Calculated properties

| Compound | Space group | Theory | Remark | Bulk/shear modulus ratio | P-wave velocity V$_{P}$ [km s⁻¹] | Transverse elastic wave velocity v$_{t}$ [km s⁻¹] | Average sound velocity [km s⁻¹] | Characteristic Debye temperature Θ [K] | κ$_{min}$ [W/(m·K)] |
|---|---|---|---|---|---|---|---|---|---|
| UTcC$_{2}$ | Pnma | DFT (r2SCAN) | metallic, and in good metals electrons carry most of the heat | 1.90 | 6.01 | 3.34 | 3.72 | 480 | 1.3 |
| Mg$_{2}$Pt$_{3}$In$_{2}$ | R$\bar{3}$m | DFT (r2SCAN) | metallic, and in good metals electrons carry most of the heat | 2.46 | 4.08 | 2.09 | 2.34 | 264 | 0.66 |
| Li$_{2}$Mg$_{2}$Si$_{4}$O$_{11}$ | P$\bar{1}$ | DFT (r2SCAN) | - | 1.70 | 7.14 | 4.10 | 4.56 | 615 | 1.8 |
| Tm3Cu4Si4 | Immm | DFT (r2SCAN) | metallic, and in good metals electrons carry most of the heat | 1.37 | 5.39 | 3.28 | 3.62 | 427 | 1.0 |